Calculated properties

Al3P2Sb [P-4m2]
functional: r2SCAN meta-GGA
length of lattice vector a: 4.041 Å
unit-cell edge length c: 17.07 Å
mass density: 3.153 g/cm^3
average nearest-neighbor distance: 2.457 Å